- K4Zn2PbSn (Amm2): PET-OMAD-S (machine-learned potential) volume of the unit cell 559.9 Å³, number of formula units Z 2
- YLuO3 (Pnma, orthorhombic): PBEsol volume of the unit cell 266.3 Å³, number of formula units Z 4
- HfNiAs2 (P-3m1, trigonal): r²SCAN+rVV10 volume of the unit cell 66.28 Å³, number of atoms in the cell 4, volume per atom 16.57 Å³
- AgCuAl2S4 (I-42m, tetragonal): r²SCANh volume of the unit cell (Z = 2) 315.4 Å³
- Ga2PAs (F-43m): GFN1-xTB (tight binding) volume of the unit cell 1483 Å³, number of formula units Z 16
- CsTlF2 (P21/m, monoclinic): r2SCAN volume of the unit cell 199.4 Å³, number of formula units Z 2
- ZrSiO4 (zirconium orthosilicate) (Pmc21, orthorhombic): rev-vdW-DF2 volume of the unit cell 209.8 Å³, number of atoms in the cell 12
- Ta4Cu3 (P6/mmm, hexagonal): HSE06 volume of the unit cell 107.3 Å³, number of formula units Z 1
- MnPS3 (C2/m): PBE+U volume of the unit cell 492.8 Å³, number of atoms in the cell 20, volume per atom 24.64 Å³
- C10H8CdCl2I2N2 (P21/c): r²SCAN+rVV10 volume of the unit cell 740.0 Å³, number of atoms in the cell 50, volume per atom 14.80 Å³
- BaPbSn2Se6 (P4/mmm, tetragonal): PET-OMat-S (machine-learned potential) volume of the unit cell (10 atoms) 302.5 Å³
- GeSb2Te4 (GST124) (Pbam, orthorhombic): r²SCAN+rVV10 volume of the unit cell 467.2 Å³, number of formula units Z 2
- Nb6SnGeC2 (Amm2, orthorhombic): MS-B86bl volume of the unit cell (20 atoms) 307.7 Å³, volume per atom 15.39 Å³
- V6PdPt (Pm-3, cubic): r2SCAN volume of the unit cell 110.3 Å³, number of formula units Z 1
- Sn2Ta3SbO12 (P1, triclinic): MACE-MPA-0 (machine-learned potential) volume of the unit cell 243.0 Å³, number of atoms in the cell 18
- PbZnTe2 (I-42d, tetragonal): r2SCAN volume of the unit cell (16 atoms) 586.2 Å³, volume per atom 36.64 Å³
- CrRu2ZnN (P4/mmm, tetragonal): r2SCAN volume of the unit cell 61.96 Å³, number of atoms in the cell 5
- NpS (Fm-3m): r2SCAN volume of the unit cell 176.1 Å³, number of atoms in the cell 8
- AgTe (P63/mmc, hexagonal): PBE volume of the unit cell (Z = 2) 101.8 Å³
- Na2ZnGeO4 (P-3m1, trigonal): PBEsol volume of the unit cell 106.5 Å³, number of formula units Z 1
- 3R-copper gallium oxide: LAK volume of the unit cell (hexagonal axes) 136.4 Å³, number of formula units Z 3
- Ga4AlN2Sb3 (R3m, rhombohedral): PET-OMat-S (machine-learned potential) volume of the unit cell (hexagonal axes, 30 atoms) 663.5 Å³
- 1:2 ordered perovskite barium magnesium niobate: r²SCAN0 volume of the unit cell (Z = 1) 202.3 Å³
- A15 tungsten: MACE-MPA-0 (machine-learned potential) volume of the unit cell (8 atoms) 129.3 Å³
- Ca3Au2Ga (P4/mmm, tetragonal): r2SCAN volume of the unit cell (6 atoms) 142.7 Å³
- K2Mg2AsSb (P4mm, tetragonal): LDA volume of the unit cell 164.8 Å³, number of formula units Z 1
- Ag3AsO4 (silver orthoarsenate) (P-43n, cubic): MACE-MPA-0 (machine-learned potential) volume of the unit cell 244.8 Å³, number of formula units Z 2
- rock-salt tin(II) sulfide: PBEsol volume of the unit cell (8 atoms) 188.3 Å³, volume per atom 23.53 Å³
- Nb2AlC MAX phase: PBE volume of the unit cell 117.1 Å³, number of formula units Z 2
- Mg3MnO4 (Pmmm, orthorhombic): PET-OMat-S (machine-learned potential) volume of the unit cell (Z = 1) 81.10 Å³
- HfTa2O7 (Cm, monoclinic): r2SCAN volume of the unit cell 844.2 Å³, number of formula units Z 6, volume per atom 14.07 Å³
- NaSrCaInO4 (P2/c, monoclinic): r2SCAN volume of the unit cell (16 atoms) 221.0 Å³